Task: estimate the derived from the RPA on formation and cohesion (on r2SCAN's orbitals) result for YLaO3 (space group Cm, no. 8).
Answer: E_form(RPA) normalised by the number of O atoms -6.20 eV

Q: What does derived from the RPA on formation and cohesion (on r2SCAN's orbitals) give for double perovskite TaScSr2O6 (space group P21/c, no. 14)?
A: The E_form(RPA) normalised by the number of O atoms is -5.84 eV.